Simulation summary

InPSe2S2 (C2) by r²SCAN+rVV10 → P–S nearest-neighbor distance 2.05 angstrom, P–Se nearest-neighbor distance 2.21 angstrom, In–S nearest-neighbor distance 2.52 angstrom
RbBaPSe4 (P2_1/m) by r²SCAN+rVV10 → P–Se nearest-neighbor distance 2.19 angstrom, Ba–Se nearest-neighbor distance 3.24 angstrom, Rb–Se nearest-neighbor distance 3.52 angstrom
Ta3NbPt (P2_1/m) by r²SCAN → Ta–Pt nearest-neighbor distance 2.77 angstrom, Ta–Nb nearest-neighbor distance 2.82 angstrom
Sc2Cu2Zn15 (R-3m) by r²SCAN → nearest-neighbour Zn–Zn distance 2.48 angstrom, nearest-neighbour Cu–Cu distance 2.58 angstrom, Sc–Cu nearest-neighbor distance 2.96 angstrom
BaLaRh2Sb2 (P-3m1) by r²SCAN+rVV10 → Rh–Sb nearest-neighbor distance 2.60 angstrom, La–Rh nearest-neighbor distance 3.29 angstrom, Ba–Sb nearest-neighbor distance 3.55 angstrom
BaSrCrSnO6 (F-43m) by r²SCAN+U → Cr–O nearest-neighbor distance 1.93 angstrom, Sn–O nearest-neighbor distance 2.05 angstrom, Ba–O nearest-neighbor distance 2.82 angstrom, Sr–O nearest-neighbor distance 2.82 angstrom
Sr12Cu6In (Im-3) by r²SCAN → nearest-neighbour Cu–Cu distance 2.39 angstrom, Sr–Cu nearest-neighbor distance 3.18 angstrom, Sr–In nearest-neighbor distance 3.89 angstrom
Ba2Y2CuPtO8 (Pnma) by r²SCAN+U → Cu–O nearest-neighbor distance 1.97 angstrom, Pt–O nearest-neighbor distance 2.01 angstrom, Y–O nearest-neighbor distance 2.24 angstrom, Ba–O nearest-neighbor distance 2.63 angstrom
Ba5Sc6O14 (Cmc2_1) by r²SCAN → Sc–O nearest-neighbor distance 1.93 angstrom, Ba–O nearest-neighbor distance 2.60 angstrom
Ta3VFe2 (P4/mmm) by r²SCAN → Ta–Fe nearest-neighbor distance 2.64 angstrom, Ta–V nearest-neighbor distance 2.72 angstrom
FeIrGa (P-62m) by r²SCAN → Ir–Ga nearest-neighbor distance 2.53 angstrom, Fe–Ir nearest-neighbor distance 2.66 angstrom
TaAgAu4 (P4/mmm) by r²SCAN → Ta–Au nearest-neighbor distance 2.85 angstrom, Ag–Au nearest-neighbor distance 2.90 angstrom